| Compound | Space group | System | Method | Remark | Result |
|---|---|---|---|---|---|
| La2MgNiO6 | R-3, no. 148 | Ni on the Mg site, defect formation energy minimized over growth conditions | r2SCAN with HSE06 band edges | - | energy of formation for net charge 0 with the electron chemical potential at the VBM 0.09 eV |
| CaPdO3 | Imma | - | DFT-r2SCAN | - | atomic volume 11.6 Å³/atom |
| Sn(SeO3)2 | R3 | - | r2SCAN+rVV10 | - | heat of formation -1.12 eV per atom |
| pyrite-type magnesium difluoride | - | conduction electrons | r2SCAN + spin-orbit coupling | - | peak thermoelectric power factor per relaxation time at 300 K 3.0 ×10¹⁰ W/(m K² s); peak thermoelectric power factor per relaxation time at 600 K 8.4 ×10¹⁰ W/(m K² s); peak thermoelectric power factor per relaxation time at 900 K 15 ×10¹⁰ W/(m K² s) |
| Y3CuGeS7 | P63, no. 173 | - | DFT-r2SCAN | - | effective e33 along the optimum direction 1.78 C/m2; maximum longitudinal piezoelectric strain coefficient 66.9 pC/N; maximum shear piezoelectric response d_shear 70.5 pC/N; unsigned hydrostatic piezo coefficient dh 20.7 pC/N; longitudinal g_max 240 mV m/N; maximum thickness-mode electromechanical coupling coefficient k_t² 25.3 % |
| Ca4Pd3Zn | I4/mcm, no. 140 | - | DFT-r2SCAN | - | ħω_p 2.83 eV; vF,rms 4.03 ×10⁵ m/s; resistivity–mean free path product (ρλ) 26.8 ×10⁻¹⁶ Ω m²; lowest free-carrier plasma energy 2.79 eV; maximum plasma frequency 2.91 eV; resistivity scaling figure of merit ρλ for the best axis 25.0 ×10⁻¹⁶ Ω m² |
| ordered TiGe0.25Si0.75 | P21/m, no. 11 | - | DFT-r2SCAN | - | compression modulus 150 GPa |
| YNi5Al | Pnma, no. 62 | - | DFT-r2SCAN | - | partial DOS of Y 4d states at EF per eV and Y atom 0.27; partial DOS of Ni 3d states at EF per eV and Ni atom 0.74; partial DOS of Al 3p states at EF per eV and Al atom 0.20 |
| BeAlH5 | P21, no. 4 | - | G₀W₀@r2SCAN | - | calculated Eg^G₀W₀ 6.42 eV |
| Ca2Mg12Au7 | P-6, no. 174 | - | DFT-r2SCAN | - | DOS at the Fermi level (SOC included) 0.40 per eV per atom |
| In2GaSn3 | C2/m, no. 12 | - | DFT-r2SCAN | - | atomic volume 26.6 Å³/atom |
| Rh7Sn3 | C2/m, no. 12 | - | DFT-r2SCAN | - | average Bader volume of Rh 15.8 Å^3; average Bader volume of Sn 14.5 Å^3 |
| α-titanous chloride | R-3, no. 148 | 2D sheet, 2 ML | rev-vdW-DF2 | - | average nearest-neighbor distance 2.413 Å; vertical distance between the top and bottom atoms 8.691 Å; average interlayer spacing 5.874 Å |
| Ag6Zn6Sn | Immm | - | DFT-r2SCAN | - | average Bader volume of Ag 18.4 Å^3; average Bader volume of Zn 13.7 Å^3; average Bader volume of Sn 23.6 Å^3 |
| Hf2Ir2BiSb | P-4m2, no. 115 | - | WC | doubtful: it includes the strain energy of another functional's geometry | energy relative to the composition-weighted average of HfIrSb and HfIrBi in their F-43m forms 3.320 meV/atom |
| Nb5In | P-62m, no. 189 | keeping the Zr5In lattice | DFT-PBEsol | - | DOS near EF (about ±0.2 eV) 1.483 states/eV per atom; directionally averaged bare plasma frequency 3.225 eV; intraband plasma frequency ωp (E ∥ ab) 3.218 eV; Drude plasma frequency for light polarized along c 3.239 eV; ρ0λ averaged over transport directions 11.91 10⁻¹⁶ Ω m²; basal-plane ρλ 12.23 10⁻¹⁶ Ω m² |
| Ba2Nb2O7 | C2/m, no. 12 | external pressure of 8 GPa | BEEF-vdW | - | calculated energy gap 3.71 eV |
| BaAu2GaIn | F222 | - | DFT-HSE06 | - | calculated energy gap 0.00 eV |
| Ti3Cu4Si2 | P-62m, no. 189 | - | DFT-r2SCAN | - | average Bader charge of Ti 1.39 e; average Bader charge of Cu -0.53 e; average Bader charge of Si -1.02 e |
| CuCdAuSiTe4 | I-4, no. 82 | - | HSE06+D3 | - | calculated direct band gap 1.08 eV; crystal density 6.76 g/cm^3; energy above the lowest-energy combination of other phases 29 meV/atom |
| Sr2V3O9 | P21/c | - | r2SCAN+U | - | calculated direct band gap 1.57 eV |
| bismuth oxytelluride (Bi2O2Te) | I4/mmm, no. 139 | -0.8% (001) biaxial strain | DFT-PBEsol | - | lowest ω_opt(Γ) (< 0 if imaginary) 59.10 1/cm |
| BiGeTe3 | C2/m | - | r2SCAN+rVV10 | - | shear modulus G 20.0 GPa; elastic modulus 49.3 GPa; Poisson's ratio σ 0.23; crystal density 6.87 g/cm^3; bulk modulus under hydrostatic loading 30.6 GPa; universal anisotropy index (5G_V/GR + KV/KR − 6) 2.0 |
| Ti3Fe2Be | P4/mmm, no. 123 | - | DFT-r2SCAN | - | CIE L* 80; CIELAB a* (+ red, − green) 0.00; CIELAB b* 1; CIELAB chroma C* 1 |